According to DFT-HSE06, tetragonal Li3BiTe4 (space group I4/mmm, no. 139) (remark: doubtful: it includes the strain energy of another functional's geometry) has a formation energy from the elements of -0.49 eV/atom.
According to DFT-r2SCAN, tetragonal TaTiNbAu (space group P4mm, no. 99) has a formation energy from the elements of -0.17 eV/atom.
At the rVV10 level, orthorhombic cadmium monosulfide (space group Cmcm, no. 63) shows a formation energy from the elements of -0.52 eV/atom. As measured, CdS (greenockite, P63mc) has a formation enthalpy of -161.9 kJ/mol (298.15 K).
According to DFT-r2SCAN, Ti4CrIr3 (space group P4/mmm) has a formation energy from the elements of -0.71 eV/atom.
According to r2SCAN+rVV10, rhombohedral Y8CTe3S3 (space group R-3m, no. 166) has a formation energy from the elements of -1.62 eV/atom.
According to DFT-r2SCAN, rhombohedral Zr3Ir4 (space group R-3, no. 148) has a formation energy from the elements of -0.85 eV/atom.
According to PET-OMat-S (machine-learned potential), tetragonal Pt5Cd (space group P4/mmm, no. 123) has a formation energy from the elements of -0.10 eV/atom.
According to DFT-r2SCAN, VFeBeAl (space group F-43m) has a formation energy from the elements of -0.22 eV/atom.
At the DFT-HSE06 level, orthorhombic ordered Fr4Zr0.5Ti0.5Te4 (space group Amm2, no. 38) shows a formation energy from the elements of -1.12 eV/atom.
At the DFT-r2SCAN level, TiPtPdAu (space group I-4m2) shows a formation energy from the elements of -0.69 eV/atom.
At the DFT-PBEsol level, monoclinic Ca2MgY3Te3Se3 (space group Cm, no. 8) shows a formation energy from the elements of -1.56 eV/atom.
According to MACE-MPA-0 (machine-learned potential), trigonal ZrMoGaC (space group P3m1, no. 156) has a formation energy from the elements of -0.44 eV/atom.
According to optB88-vdW, orthorhombic BaTa2Se4 (space group Pbcm, no. 57) has a formation energy from the elements of -1.16 eV/atom.
According to vdW-DF2, Pb4Ga4GeS12 (space group P-421c) has a formation energy from the elements of -0.67 eV/atom.
At the DFT-HSE06 level, tetragonal Ba2HfSe4 (space group I4/mmm, no. 139) shows a formation energy from the elements of -1.96 eV/atom.
At the vdW-DF3-opt2 level, rhombohedral BaSrZnAl (space group R3m, no. 160) (remark: doubtful: it includes the strain energy of another functional's geometry) shows a formation energy from the elements of -0.19 eV/atom.
At the r2SCAN+rVV10 level, monoclinic Rb2U2VSe6 (space group C2/m, no. 12) shows a formation energy from the elements of -1.47 eV/atom.
At the DFT-r2SCAN level, Ba5IrAu2 (space group C2/c) shows a formation energy from the elements of -0.48 eV/atom.
At the DFT-r2SCAN level, trigonal TaV2C (space group P-3m1, no. 164) shows a formation energy from the elements of -0.30 eV/atom.
According to BEEF-vdW, trigonal Ta2W3Ru4 (space group P-3m1, no. 164) has a formation energy from the elements of 0.04 eV/atom.
At the DFT-r2SCAN level, hexagonal Ta2Ti2VN5 (space group P-6m2, no. 187) shows a formation energy from the elements of -1.41 eV/atom.
At the DFT-HSE06 level, Hg2Zn3Se3Te2 (space group Cm) shows a formation energy from the elements of -0.55 eV/atom.
At the DFT-r2SCAN level, Dy3O4I (space group P4/mmm) shows a formation energy from the elements of -3.47 eV/atom.
At the r2SCAN+rVV10 level, TaNiTe2 (space group P21/c) shows a formation energy from the elements of -0.42 eV/atom.
According to r2SCAN+rVV10, Sr3ZrSe5 (space group C2/m) has a formation energy from the elements of -2.07 eV/atom.
At the DFT-r2SCAN level, monoclinic Sc2Ni2Be (space group C2/c, no. 15) shows a formation energy from the elements of -0.41 eV/atom.
According to r2SCAN+rVV10, monoclinic Tl2CaNpS4 (space group P2/m, no. 10) has a formation energy from the elements of -1.49 eV/atom.
At the DFT-r2SCAN level, KNaMg2Bi2 (space group P4mm) shows a formation energy from the elements of -0.57 eV/atom.
According to r2SCAN+rVV10, cubic Sr3BSbN2 (space group Pm-3m, no. 221) has a formation energy from the elements of -1.32 eV/atom.
According to DFT-r2SCAN, cubic Hf3NbN (space group Pm-3m, no. 221) has a formation energy from the elements of -0.77 eV/atom.
At the DFT-r2SCAN level, monoclinic Zn(H2PO2)2·H2O (space group P21/c, no. 14) shows a formation energy from the elements of -1.18 eV/atom.
At the r2SCAN+D3 level, CaFe2O4-type strontium indium oxide shows a formation energy from the elements of -2.30 eV/atom.